DFT results

H/F co-terminated diamond (111) (66.7% H, 33.3% F, ε = −1%) by PBEsol (remark: counted from the hydrogen-terminated face) → added surface stress 0.0428 N/m
1:1:1 Br/Cl/NC-terminated Si(111) surface (ε = +2%) by PBEsol (remark: counted from the hydrogen-terminated face) → added surface stress -0.183 N/m